DFT results

* Ca3Cu3(AsO4)4 (P2_1/c): r²SCAN+U energy above hull 0.0 meV/atom, density 4.18 g/cm³
* TlRa2Ca3Cu4O11 (Pmm2): r²SCAN (remark: One compound that might be among its lowest competing phases, Tl7Ra8Ca8Cu12O39 (structure by analogy, space group I4/mmm, with 74 atoms in its primitive cell), went uncalculated, so the energy above the hull may be too low) energy above hull 30 meV/atom
* LiTl2AsF6 (Fm-3m): r²SCAN energy above hull 89 meV/atom, cohesive energy 3.61 eV/atom, density 6.82 g/cm³, formation energy with spin-orbit coupling -2.184 eV/atom
* Rb2ZrS3 (Cmcm): r²SCAN+rVV10 energy above hull 0.0 meV/atom, cohesive energy 4.55 eV/atom, density 3.26 g/cm³
* CsLaCuO3 (C2/m): r²SCAN energy above hull 16 meV/atom, cohesive energy 5.01 eV/atom, density 6.10 g/cm³
* V4O3F9 (P1): r²SCAN+U energy above hull 1 meV/atom, density 3.49 g/cm³
* AgXeF9 (I4/m): r²SCAN+rVV10 energy above hull 0.0 meV/atom, cohesive energy 1.95 eV/atom, density 4.48 g/cm³, formation energy with spin-orbit coupling -0.938 eV/atom
* Ba4SiI4 (C2/m): r²SCAN+rVV10 energy above hull 18 meV/atom, cohesive energy 3.75 eV/atom, density 4.29 g/cm³, formation energy with spin-orbit coupling -1.566 eV/atom